| Formula | Space group | Method | D(E$_F$) [per eV per atom] |
|---|---|---|---|
| trigonal CaCo$_2$ZnGe$_2$ | P$\bar{3}$m1, #164 | DFT-r2SCAN | 0.36 |
| rhombohedral SrAu$_6$Ge$_3$ | R3, #146 | DFT-r2SCAN | 0.41 |